DFT results

NaCl-type HgSe, (110) face, outermost layer HgSe, subsurface HgSe; r²SCAN; work function 5.26 eV
gallium chromium sulfide GaCr₃S₅ [P1]; r²SCAN; energy of formation -0.89 eV/atom
Pt₃Hf on top of amorphous Al₂O₃; r2SCAN with HSE06 band edges (remark: a learned potential made the glass; doubtful); hole barrier 3.48 eV
sodium thallium plutonium chloride Na₂TlPuCl₆ [R3]; r2SCAN+rVV10; nearest neighbours (Na–Cl) 2.72 Å; nearest neighbours (Pu–Cl) 2.73 Å; nearest neighbours (Tl–Cl) 3.09 Å
I-42d CdGeAs2(101) on I-42d AgAlSe2(101), fit 2; r2SCAN+rVV10 with dielectric-dependent hybrid r2SCAN band edges (remark: this method missed its lab check); valence offset (film less substrate) 0.82 eV; conduction offset (film less substrate) -1.50 eV
copper molybdenum bromide Cu₂MoBr₆ [C2/m]; r2SCAN+U+rVV10; net moment 0.11 μB/atom
MnIn₂SbSe₆ [C2/c]; r2SCAN+rVV10; computed band gap with spin-orbit coupling 0.00 eV
barium scandium gallium oxide Ba₂ScGaO₅ [Imma]; r²SCAN; elastic constant (C11) 223 GPa; elastic constant (C12) 56.9 GPa; elastic constant (C13) 66.4 GPa; elastic constant (C22) 181 GPa; elastic constant (C23) 87.3 GPa; elastic constant (C33) 215 GPa
Ca₂TeO₅ [C2/c]; r²SCAN; highest phonon frequency 771 cm-1; highest longitudinal phonon frequency at gamma 771 cm-1; mean phonon frequency 363 cm-1; Debye temperature of the mean phonon frequency 695 K; widest phonon gap 28 cm-1; zero point energy 67.4 meV/atom
Be₂GeO₄ [R3̄]; r2SCAN shifted to the HSE06 gap; onset of direct absorption at 1 per μm 6.40 eV; computed onset above band gap 0.19 eV; onset of direct absorption at 10 per μm 7.27 eV; direct absorption at 589 nm 0.00 per μm; efficiency of an ideal solar cell 0.5 μm thick by direct absorption 0.0 %
BaₓPb₁₋ₓTiO₃ (x = 0.5)–NaTaO₃ heterointerface grown on SrTiO₃(001); a dielectric-dependent hybrid + spin-orbit coupling; hole barrier from the first layer into the second 1.39 eV; computed first layer's gap 2.46 eV; computed second layer's gap 4.45 eV
Nb₃Ir₂In₃ intermetallic [P6̄2m]; r²SCAN; mean interband ε2 from 800 to 2500 nm 48
barium zinc neptunium oxide Ba₂ZnNpO₆ [Fm3̄m]; r2SCAN+U; largest spin moment within a sphere 1.06 μB
copper titanium telluride Cu₄TiTe₄ [I4̄2m], +1.5% axial strain along [110] at fixed cross-section; r²SCAN; lowest optical phonon at the zone centre (negative if imaginary) 63.84 cm⁻¹; mean electronic relative permittivity 11.69; long-wavelength refractive index (mean over directions) 3.420
CuAl₂PN₄ [I4̄2m]; derived from r2SCAN and from AFQMC on cohesion (with the RPA's size correction); cohesive energy by AFQMC per volume 0.525 eV/Å³
Ag₅Se₂F₂ [C2/m]; r²SCAN; electrons per atom (filled shells, Ag 4d) 9.8; band centre from the Fermi level (filled shells, Ag 4d) -3.30 eV; electrons per atom (filled shells, Se 4p) 4.7; band centre from the Fermi level (filled shells, Se 4p) -3.03 eV; electrons per atom (filled shells, F 2p) 5.7; band centre from the Fermi level (filled shells, F 2p) -3.97 eV
V₃RhIr₂ intermetallic [P4/mmm]; r2SCAN + spin-orbit coupling; spin magnetisation 0.26 T
tungsten ruthenium palladium silicide W₂RuPd₂Si₄ [P3m1]; GGA-PBEsol; density of states within about 0.2 eV of the Fermi level 0.397 states/eV per atom; shear modulus (Hill average) 50.99 GPa; Young's modulus (Hill average) 139.8 GPa; elastic constant C11 253.8 GPa; elastic constant C12 156.2 GPa; elastic constant C13 137.4 GPa
palladium telluride Pd₅Te [C2/m]; r²SCAN; interband ε2 (3 eV) 11; interband ε2 (5 eV) 6.0
Pd2PtSn4 [R-3m]; r²SCAN (remark: metallic, and in good metals electrons carry most of the heat); bulk over shear modulus 3.08; longitudinal sound speed 3.97 km/s; transverse sound speed 1.89 km/s; mean sound speed 2.13 km/s; Debye temperature 229 K; minimum lattice thermal conductivity 0.56 W/(m K)
Ag2CdSnSe3S [Cm]; HSE06 + spin-orbit coupling; undoped Seebeck coefficient (best conducting, 600 K) -274 μV/K; undoped Seebeck coefficient (best conducting, 900 K) -197 μV/K; undoped Seebeck coefficient (second, 600 K) -518 μV/K; undoped Seebeck coefficient (second, 900 K) -403 μV/K; undoped Seebeck coefficient (third, 600 K) -631 μV/K; undoped Seebeck coefficient (third, 900 K) -352 μV/K
Y₃PAs₂ [C2/m]; GGA-PBEsol; volume 23.1 Å³/atom
Hg₂CdTe₂S [Cmc2₁]; HSE06 + spin-orbit coupling; undoped Seebeck coefficient (c, 300 K) -717 μV/K; undoped Seebeck coefficient (c, 600 K) -348 μV/K; undoped Seebeck coefficient (c, 900 K) -232 μV/K
CuRe2O8 [P-1]; r2SCAN+U+rVV10; energy above hull 0.0 meV/atom; density 5.61 g/cm³; formation energy with spin-orbit coupling -1.569 eV/atom